Crystal	Symmetry	Functional	Result
C15 TaCr2	-	r2SCAN	conventional cell volume (Z = 8) 326.1 Å³; volume per atom 13.59 Å³
La7Ag3	P63mc	r2SCAN	cell volume V 658.4 Å³; number of formula units Z 2
BaCoO2	P3121	PBE+U	volume of the unit cell 204.6 Å³; number of atoms in the cell 12; volume per atom 17.05 Å³
Al4N2PAs	I-42m	r2SCAN	volume of the conventional unit cell (16 atoms) 242.7 Å³